DFT results

With r²SCAN+rVV10, we obtain for Ba5SiSb2 [Pnma, orthorhombic] a Pugh's ductility index (B/G) of 1.61, a speed of longitudinal sound waves of 3.15 km/s, a sound velocity v_T (shear mode) of 1.84 km/s, a Debye velocity of 2.04 km/s, a Θ_D of 177 K and a minimum lattice thermal conductivity of 0.32 W/(m K).